rVV10 run on Ti2Br5Cl (No. 38) finished: volume of the unit cell = 439.3 Å³, number of atoms in the cell = 16
r2SCAN meta-GGA run on LiGaS2 (Pna21) finished: volume of the unit cell (16 atoms) = 321.0 Å³
r2SCAN meta-GGA run on InGa2PSb2 (Cm) finished: volume of the unit cell (12 atoms) = 335.1 Å³
r2SCAN meta-GGA run on Fr2AgF8 (No. 139) finished: volume of the unit cell (Z = 2) = 425.7 Å³
HSE12 run on FrRuCl2F4 (No. 2) (remark: not the ground state) finished: volume of the unit cell = 195.5 Å³, number of atoms in the cell = 8
r2SCAN+rVV10 run on Ni12Au2HgSn5 (No. 42) finished: volume of the unit cell = 2277 Å³, number of atoms in the cell = 160
rVV10 run on SnWMoS6 (Cm) finished: volume of the unit cell = 368.5 Å³, number of formula units Z = 2
DFT-LDA run on Fe2PtNi (No. 25) finished: volume of the unit cell = 47.23 Å³, number of formula units Z = 1